| Formula | Symmetry | Method | Result |
|---|---|---|---|
| Sr2Ca2Mg2P2BiSb | Cm | r²SCAN | unit cell volume (20 atoms) 581.3 Å³ |
| K5AuAs2 | R-3m | HSE | unit cell volume (hexagonal axes) 776.3 Å³; number of atoms in the cell 24 |
| Ru2GdSiC | Cmcm | PBE+U | unit cell volume (Z = 4) 307.0 Å³ |
| ullmannite-type PdSbSe | - | r²SCAN | unit cell volume (Z = 4) 260.9 Å³ |
| Cd4HgSe2Te3 | R3m | MACE-MPA-0+D3(BJ) (machine-learned potential) | unit cell volume (hexagonal axes) 980.2 Å³; number of formula units Z 3 |
| IrRuGe2 | Pmc2_1 | SevenNet-l3i5 (machine-learned potential) | unit cell volume (Z = 2) 122.9 Å³ |
| Pd6TiHf2Mg3 | Cmmm | r2SCAN-L | unit cell volume 409.3 Å³; number of formula units Z 2 |
| InAl2Ni5 | Cmmm | GGA-PBEsol | unit cell volume 194.8 Å³; number of formula units Z 2; volume per atom 12.17 Å³ |
| Ga2STe2 | R-3m | r2SCAN+rVV10 | unit cell volume (hexagonal axes) 367.1 Å³; number of atoms in the cell 15 |
| C6H7NO3 | P2_1/m | r2SCAN+rVV10 | unit cell volume 302.4 Å³; number of atoms in the cell 34; volume per atom 8.894 Å³ |
| Sn3V4GeH4 | P-6m2 | GGA-PBE | unit cell volume 148.1 Å³; number of formula units Z 1 |
| C5H7I3N2 | P-1 | r2SCAN+rVV10 | unit cell volume (34 atoms) 534.5 Å³ |
| Sn2In3Ni6Pd | P-3m1 | SevenNet-l3i5 (machine-learned potential) | unit cell volume (12 atoms) 184.0 Å³; volume per atom 15.34 Å³ |
| Ni2Ho2BaO7 | C2/m | PBE+U | unit cell volume (Z = 4) 593.8 Å³ |
| Cu3GdSr2O7 | Pmmm | r2SCAN+U | unit cell volume 164.5 Å³; number of formula units Z 1; volume per atom 12.65 Å³ |
| β-RuP4 | P-1 | MACE-MPA-0 (machine-learned potential) | unit cell volume 234.1 Å³; number of formula units Z 3 |
| InMg | Pm-3m | LAK | unit cell volume (2 atoms) 47.31 Å³ |
| Np3Ni2B2N3 | I4/mmm | r²SCAN | unit cell volume 247.4 Å³; number of formula units Z 2 |
| Ba5SSe4 | Immm | MACE-MPA-0 (machine-learned potential) | unit cell volume (20 atoms) 728.4 Å³ |
| Pt6Se | R-3m | GGA-PBEsol | unit cell volume (hexagonal axes, Z = 3) 324.2 Å³ |
| V3As2Se3 | P6_3/mmc | r2SCAN+rVV10 | unit cell volume 303.7 Å³; number of formula units Z 2; volume per atom 18.98 Å³ |
| In6P2As3Sb | P3m1 | PET-OMAD-S (machine-learned potential) | unit cell volume 271.8 Å³; number of atoms in the cell 12 |
| delta′-NbN | - | r²SCAN | unit cell volume 42.64 Å³; number of formula units Z 2; volume per atom 10.66 Å³ |
| MoFeCoPb | F-43m | PET-OMat-S (machine-learned potential) | unit cell volume (Z = 4) 239.8 Å³ |